DFT results

When TaSi<sub>5</sub>CGe<sub>5</sub> (space group P3m1, trigonal) is calculated with GFN1-xTB (tight binding), the volume of the unit cell is 240.8 Å³, the number of atoms in the cell is 12 and the volume per atom is 20.07 Å³.